Simulation summary

Task: estimate the r2SCAN result for orthorhombic Nb2Si3C5 (Imm2).
Answer: volume of the unit cell 237.6 Å³ and number of formula units Z 2

Q: What does PET-MAD-S 1.6 (machine-learned potential) give for tetragonal PdTa8 (I4/mmm)?
A: The cell volume is 316.7 Å³ and the number of atoms in the cell is 18.

Q: What does r2SCAN give for trigonal AlGa2P2As (P3m1)?
A: The conventional cell volume (Z = 1) is 126.9 Å³.

Task: estimate the PBE+U result for tetragonal FeMnNa2F6 (P4/mbm).
Answer: unit-cell volume 271.6 Å³ and number of formula units Z 2

Task: estimate the PBE result for cubic KH (Fm-3m).
Answer: cell volume V (8 atoms) 184.6 Å³

Q: What does PBEsol give for trigonal TiSi2C2Sn (P3m1)?
A: The cell volume V (Z = 1) is 87.77 Å³ and the volume per atom is 14.63 Å³.

Q: What does r2SCAN give for orthorhombic Ti2La2O7 (Cmc21)?
A: The volume of the unit cell is 558.4 Å³ and the number of formula units Z is 4.

Task: estimate the r²SCAN+rVV10 result for Ag2S2O7 (P-1).
Answer: unit cell volume 274.1 Å³ and number of atoms in the cell 22